DFT results

Crystal  Symmetry  Method  Lowest optical phonon at the zone centre (negative if imaginary) [cm⁻¹]
Ge4TaV  C2/m  PET-OMAD-S (machine-learned potential)  123.9
Nb2Ru3Sc  P4/mmm  PET-OMat-S (machine-learned potential)  89.97